Simulation summary

r2SCAN with HSE06 band edges predicts that a Ti3In/amorphous Al2O3 gate stack (remark: a learned potential made the glass; doubtful) has a hole barrier of 4.56 eV.